According to r2SCAN, LaAu6Ga4 [P-6m2] has a volume-specific absorption cross-section σ_abs/V of a small sphere in H₂O (400–700 nm) of 17 μm²/μm³ and a volume-specific absorption cross-section σ_abs/V of a small sphere in H₂O (700–1350 nm) of 3.7 μm²/μm³.
According to r2SCAN, intermetallic Pd2TiIn [P4/mmm, no. 123] has a volume-specific absorption cross-section σ_abs/V of a small sphere in H₂O (400–700 nm) of 15 μm²/μm³ and a volume-specific absorption cross-section σ_abs/V of a small sphere in H₂O (700–1350 nm) of 4.8 μm²/μm³.
At the r2SCAN level, intermetallic ScCu6Ga4 [P-6m2, no. 187] shows a volume-specific absorption cross-section σ_abs/V of a small sphere in H₂O (400–700 nm) of 16 μm²/μm³ and a volume-specific absorption cross-section σ_abs/V of a small sphere in H₂O (700–1350 nm) of 4.5 μm²/μm³.
According to r2SCAN, intermetallic Ta4CrMn3 [P4/mmm, no. 123] has a volume-specific absorption cross-section σ_abs/V of a small sphere in H₂O (400–700 nm) of 7.4 μm²/μm³ and a volume-specific absorption cross-section σ_abs/V of a small sphere in H₂O (700–1350 nm) of 3.5 μm²/μm³.
At the r2SCAN level, intermetallic Ta2Ni3Pt4 [C2/m, no. 12] shows a volume-specific absorption cross-section σ_abs/V of a small sphere in H₂O (400–700 nm) of 8.7 μm²/μm³ and a volume-specific absorption cross-section σ_abs/V of a small sphere in H₂O (700–1350 nm) of 4.0 μm²/μm³.
At the r2SCAN level, the hafnium zirconium oxide HfZr3O [Pm-3m, no. 221] shows a volume-specific absorption cross-section σ_abs/V of a small sphere in H₂O (400–700 nm) of 13 μm²/μm³ and a volume-specific absorption cross-section σ_abs/V of a small sphere in H₂O (700–1350 nm) of 4.7 μm²/μm³.
According to r2SCAN, intermetallic CrFe2Zn [Cmmm, no. 65] has a volume-specific absorption cross-section σ_abs/V of a small sphere in H₂O (400–700 nm) of 12 μm²/μm³ and a volume-specific absorption cross-section σ_abs/V of a small sphere in H₂O (700–1350 nm) of 4.8 μm²/μm³.
According to r2SCAN, intermetallic Ru3Ir [P63/mmc, no. 194] has a volume-specific absorption cross-section σ_abs/V of a small sphere in H₂O (400–700 nm) of 5.5 μm²/μm³ and a volume-specific absorption cross-section σ_abs/V of a small sphere in H₂O (700–1350 nm) of 3.1 μm²/μm³.